{"compound": "Na2Mg2BiAs", "space_group": "P4mm", "method": "r2SCAN+rVV10", "6s orbital population per Bi atom (occupied states)": 1.8, "Bi 6s-band center vs. VBM (occupied states) [eV]": -10.33, "6p orbital population per Bi atom (occupied states)": 4.8, "Bi 6p-band center vs. VBM (occupied states) [eV]": -1.71, "4s orbital population per As atom (occupied states)": 1.8, "As 4s-band center vs. VBM (occupied states) [eV]": -10.20}
{"compound": "Mn4SnO8 (manganese tin oxide)", "space_group": "C2/m, no. 12", "method": "r2SCAN+U", "3d orbital population per Mn atom (occupied states)": 4.9, "Mn 3d-band center vs. VBM (occupied states) [eV]": -3.18, "5s orbital population per Sn atom (occupied states)": 0.6, "Sn 5s-band center vs. VBM (occupied states) [eV]": -7.04, "5p orbital population per Sn atom (occupied states)": 0.9, "Sn 5p-band center vs. VBM (occupied states) [eV]": -4.81}
{"compound": "La3IrNSe", "space_group": "P21/m, no. 11", "method": "r2SCAN+rVV10", "5d orbital population per La atom (occupied states)": 1.8, "barycentre of the filled part of the La 5d band referenced to the Fermi energy [eV]": -2.88, "4f orbital population per La atom (occupied states)": 0.2, "barycentre of the filled part of the La 4f band referenced to the Fermi energy [eV]": -2.26, "5d orbital population per Ir atom (occupied states)": 8.1, "barycentre of the filled part of the Ir 5d band referenced to the Fermi energy [eV]": -2.41}
{"compound": "BaAg(SeO4)2", "space_group": "P-1, no. 2", "method": "r²SCAN", "4d orbital population per Ag atom (occupied states)": 9.4, "Ag 4d-band center vs. VBM (occupied states) [eV]": -2.50, "5p orbital population per Ba atom (occupied states)": 6.0, "Ba 5p-band center vs. VBM (occupied states) [eV]": -10.84, "4p orbital population per Se atom (occupied states)": 1.4, "Se 4p-band center vs. VBM (occupied states) [eV]": -5.79}
{"compound": "intermetallic Pd8AlBi2", "space_group": "C2/m, no. 12", "method": "r²SCAN", "4d orbital population per Pd atom (occupied states)": 9.4, "barycentre of the filled part of the Pd 4d band referenced to the Fermi energy [eV]": -2.71, "3p orbital population per Al atom (occupied states)": 2.0, "barycentre of the filled part of the Al 3p band referenced to the Fermi energy [eV]": -3.65, "6s orbital population per Bi atom (occupied states)": 1.7, "barycentre of the filled part of the Bi 6s band referenced to the Fermi energy [eV]": -11.25}
{"compound": "Mn2Pt6B (manganese platinum boride)", "space_group": "Fm-3m, no. 225", "method": "r²SCAN", "3d orbital population per Mn atom (occupied states)": 5.4, "barycentre of the filled part of the Mn 3d band referenced to the Fermi energy [eV]": -3.09, "5d orbital population per Pt atom (occupied states)": 9.0, "barycentre of the filled part of the Pt 5d band referenced to the Fermi energy [eV]": -3.47, "2p orbital population per B atom (occupied states)": 2.6, "barycentre of the filled part of the B 2p band referenced to the Fermi energy [eV]": -6.00}
{"compound": "Ba2Sr3Al5Ge (barium strontium aluminum germanide)", "space_group": "P-6m2, no. 187", "method": "r²SCAN", "4p orbital population per Ge atom (occupied states)": 4.2, "barycentre of the filled part of the Ge 4p band referenced to the Fermi energy [eV]": -1.04}
{"compound": "SrIr2GeSi", "space_group": "P4/nmm", "method": "r²SCAN", "5d orbital population per Ir atom (occupied states)": 8.2, "barycentre of the filled part of the Ir 5d band referenced to the Fermi energy [eV]": -3.20, "4s orbital population per Ge atom (occupied states)": 1.5, "barycentre of the filled part of the Ge 4s band referenced to the Fermi energy [eV]": -9.23, "4p orbital population per Ge atom (occupied states)": 2.8, "barycentre of the filled part of the Ge 4p band referenced to the Fermi energy [eV]": -3.96}
{"compound": "intermetallic Ca2AgZn", "space_group": "P21/m, no. 11", "method": "r²SCAN", "4d orbital population per Ag atom (occupied states)": 9.9, "barycentre of the filled part of the Ag 4d band referenced to the Fermi energy [eV]": -5.17, "3d orbital population per Zn atom (occupied states)": 10, "barycentre of the filled part of the Zn 3d band referenced to the Fermi energy [eV]": -7.46}
{"compound": "EuGe2VO7", "space_group": "C2, no. 5", "method": "r2SCAN+U", "5d orbital population per Eu atom (occupied states)": 1.0, "barycentre of the filled part of the Eu 5d band referenced to the Fermi energy [eV]": -4.65, "4f orbital population per Eu atom (occupied states)": 6.4, "barycentre of the filled part of the Eu 4f band referenced to the Fermi energy [eV]": -0.88, "4s orbital population per Ge atom (occupied states)": 0.5, "barycentre of the filled part of the Ge 4s band referenced to the Fermi energy [eV]": -8.99}
{"compound": "BiFeO (bismuth iron oxide)", "space_group": "P2/c, no. 13", "method": "r2SCAN+rVV10", "6s orbital population per Bi atom (occupied states)": 1.8, "barycentre of the filled part of the Bi 6s band referenced to the Fermi energy [eV]": -10.93, "6p orbital population per Bi atom (occupied states)": 3.1, "barycentre of the filled part of the Bi 6p band referenced to the Fermi energy [eV]": -2.69, "3d orbital population per Fe atom (occupied states)": 6.2, "barycentre of the filled part of the Fe 3d band referenced to the Fermi energy [eV]": -3.98}
{"compound": "Mo13Mn3", "space_group": "Amm2", "method": "r²SCAN", "4d orbital population per Mo atom (occupied states)": 5.2, "barycentre of the filled part of the Mo 4d band referenced to the Fermi energy [eV]": -2.73, "3d orbital population per Mn atom (occupied states)": 5.6, "barycentre of the filled part of the Mn 3d band referenced to the Fermi energy [eV]": -2.80}
{"compound": "intermetallic Ba6Ag5Sn", "space_group": "Immm, no. 71", "method": "r²SCAN", "5p orbital population per Ba atom (occupied states)": 6.0, "barycentre of the filled part of the Ba 5p band referenced to the Fermi energy [eV]": -14.32, "4d orbital population per Ag atom (occupied states)": 9.9, "barycentre of the filled part of the Ag 4d band referenced to the Fermi energy [eV]": -4.81, "5s orbital population per Sn atom (occupied states)": 1.8, "barycentre of the filled part of the Sn 5s band referenced to the Fermi energy [eV]": -6.70}
{"compound": "FrAm(SO4)2", "space_group": "P-1, no. 2", "method": "r²SCAN", "2p orbital population per O atom (occupied states)": 4.8, "O 2p-band center vs. VBM (occupied states) [eV]": -4.34}
{"compound": "K2Os3NbO12", "space_group": "C2", "method": "r²SCAN", "3p orbital population per K atom (occupied states)": 6.0, "K 3p-band center vs. VBM (occupied states) [eV]": -13.47, "5d orbital population per Os atom (occupied states)": 5.1, "Os 5d-band center vs. VBM (occupied states) [eV]": -5.20, "4d orbital population per Nb atom (occupied states)": 2.5, "Nb 4d-band center vs. VBM (occupied states) [eV]": -4.99}
{"compound": "Y4PdAl12", "space_group": "Im-3m", "method": "r²SCAN", "4d orbital population per Y atom (occupied states)": 2.5, "barycentre of the filled part of the Y 4d band referenced to the Fermi energy [eV]": -2.48, "4d orbital population per Pd atom (occupied states)": 9.3, "barycentre of the filled part of the Pd 4d band referenced to the Fermi energy [eV]": -4.37, "3p orbital population per Al atom (occupied states)": 2.1, "barycentre of the filled part of the Al 3p band referenced to the Fermi energy [eV]": -3.32}
{"compound": "intermetallic Zr6RuSn2", "space_group": "P-62m, no. 189", "method": "r²SCAN", "4d orbital population per Zr atom (occupied states)": 3.0, "barycentre of the filled part of the Zr 4d band referenced to the Fermi energy [eV]": -1.61, "4d orbital population per Ru atom (occupied states)": 7.3, "barycentre of the filled part of the Ru 4d band referenced to the Fermi energy [eV]": -2.68, "5s orbital population per Sn atom (occupied states)": 1.3, "barycentre of the filled part of the Sn 5s band referenced to the Fermi energy [eV]": -7.88}
{"compound": "AuSnSb2", "space_group": "Cmmm", "method": "r2SCAN+rVV10", "5s orbital population per Sb atom (occupied states)": 1.7, "barycentre of the filled part of the Sb 5s band referenced to the Fermi energy [eV]": -9.36, "5p orbital population per Sb atom (occupied states)": 3.3, "barycentre of the filled part of the Sb 5p band referenced to the Fermi energy [eV]": -3.44}
{"compound": "intermetallic Nb4Rh5Bi5", "space_group": "I-4, no. 82", "method": "r²SCAN", "6p orbital population per Bi atom (occupied states)": 3.4, "Bi 6p-band center vs. VBM (occupied states) [eV]": -3.01}
{"compound": "LiLa4AuO8", "space_group": "Cmmm", "method": "r²SCAN", "5d orbital population per La atom (occupied states)": 1.2, "La 5d-band center vs. VBM (occupied states) [eV]": -2.01, "4f orbital population per La atom (occupied states)": 0.2, "La 4f-band center vs. VBM (occupied states) [eV]": -1.07, "5d orbital population per Au atom (occupied states)": 8.7, "Au 5d-band center vs. VBM (occupied states) [eV]": -4.33}
{"compound": "intermetallic Nb2AuIn", "space_group": "I4/mmm, no. 139", "method": "r²SCAN", "4d orbital population per Nb atom (occupied states)": 4.3, "barycentre of the filled part of the Nb 4d band referenced to the Fermi energy [eV]": -1.81, "5d orbital population per Au atom (occupied states)": 9.5, "barycentre of the filled part of the Au 5d band referenced to the Fermi energy [eV]": -5.14, "5s orbital population per In atom (occupied states)": 1.1, "barycentre of the filled part of the In 5s band referenced to the Fermi energy [eV]": -6.42}
{"compound": "Sr3In2P4", "space_group": "C2/c", "method": "r2SCAN+rVV10", "5s orbital population per In atom (occupied states)": 1.0, "In 5s-band center vs. VBM (occupied states) [eV]": -6.52, "5p orbital population per In atom (occupied states)": 1.9, "3p orbital population per P atom (occupied states)": 4.4, "P 3p-band center vs. VBM (occupied states) [eV]": -1.96}
{"compound": "TmNiGe (thulium nickel germanide)", "space_group": "Pnma, no. 62", "method": "r²SCAN", "4p orbital population per Ge atom (occupied states)": 3.2, "barycentre of the filled part of the Ge 4p band referenced to the Fermi energy [eV]": -2.99}
{"compound": "V4Cr2Zn3C3 (vanadium chromium zinc carbide)", "space_group": "C2/c, no. 15", "method": "r²SCAN", "3d orbital population per V atom (occupied states)": 4.0, "barycentre of the filled part of the V 3d band referenced to the Fermi energy [eV]": -2.48, "3d orbital population per Cr atom (occupied states)": 5.1, "barycentre of the filled part of the Cr 3d band referenced to the Fermi energy [eV]": -2.41, "3d orbital population per Zn atom (occupied states)": 9.9, "barycentre of the filled part of the Zn 3d band referenced to the Fermi energy [eV]": -7.08}
{"compound": "intermetallic Zr2VMn3", "space_group": "R-3m, no. 166", "method": "r²SCAN", "4d orbital population per Zr atom (occupied states)": 3.2, "barycentre of the filled part of the Zr 4d band referenced to the Fermi energy [eV]": -1.77, "3d orbital population per V atom (occupied states)": 3.9, "barycentre of the filled part of the V 3d band referenced to the Fermi energy [eV]": -1.75, "3d orbital population per Mn atom (occupied states)": 5.7, "barycentre of the filled part of the Mn 3d band referenced to the Fermi energy [eV]": -2.32}
{"compound": "La2MgPt3Zn4", "space_group": "P-4m2", "method": "r²SCAN", "5d orbital population per La atom (occupied states)": 2.4, "barycentre of the filled part of the La 5d band referenced to the Fermi energy [eV]": -2.63, "4f orbital population per La atom (occupied states)": 0.2, "barycentre of the filled part of the La 4f band referenced to the Fermi energy [eV]": -2.12, "5d orbital population per Pt atom (occupied states)": 9.2, "barycentre of the filled part of the Pt 5d band referenced to the Fermi energy [eV]": -3.35}
{"compound": "intermetallic Hf3VFe8", "space_group": "R3m, no. 160", "method": "r²SCAN", "5d orbital population per Hf atom (occupied states)": 3.2, "barycentre of the filled part of the Hf 5d band referenced to the Fermi energy [eV]": -2.53, "3d orbital population per V atom (occupied states)": 3.8, "barycentre of the filled part of the V 3d band referenced to the Fermi energy [eV]": -2.11, "3d orbital population per Fe atom (occupied states)": 6.7, "barycentre of the filled part of the Fe 3d band referenced to the Fermi energy [eV]": -2.62}
{"compound": "YbTa2B6 (ytterbium tantalum boride)", "space_group": "P6/mmm, no. 191", "method": "r²SCAN", "2p orbital population per B atom (occupied states)": 2.5, "barycentre of the filled part of the B 2p band referenced to the Fermi energy [eV]": -5.48}
{"compound": "La2Ta2O5Se2", "space_group": "I4/mmm, no. 139", "method": "r²SCAN", "5d orbital population per La atom (occupied states)": 1.4, "barycentre of the filled part of the La 5d band referenced to the Fermi energy [eV]": -5.28, "4f orbital population per La atom (occupied states)": 0.3, "barycentre of the filled part of the La 4f band referenced to the Fermi energy [eV]": -3.67, "5d orbital population per Ta atom (occupied states)": 2.7, "barycentre of the filled part of the Ta 5d band referenced to the Fermi energy [eV]": -5.61}
{"compound": "intermetallic Ca2Pd3ZnAl4", "space_group": "P-4m2, no. 115", "method": "r²SCAN", "4d orbital population per Pd atom (occupied states)": 9.4, "barycentre of the filled part of the Pd 4d band referenced to the Fermi energy [eV]": -3.75, "3d orbital population per Zn atom (occupied states)": 9.9, "barycentre of the filled part of the Zn 3d band referenced to the Fermi energy [eV]": -7.67, "3p orbital population per Al atom (occupied states)": 2.5, "barycentre of the filled part of the Al 3p band referenced to the Fermi energy [eV]": -2.77}
{"compound": "PbGa2HfCl8", "space_group": "P2/m", "method": "r2SCAN+rVV10", "5d orbital population per Hf atom (occupied states)": 2.4, "3p orbital population per Cl atom (occupied states)": 5.4, "Cl 3p-band center vs. VBM (occupied states) [eV]": -2.89}
{"compound": "Tb4Si2O7S3", "space_group": "I41/amd", "method": "r²SCAN", "3p orbital population per S atom (occupied states)": 4.8, "S 3p-band center vs. VBM (occupied states) [eV]": -1.65}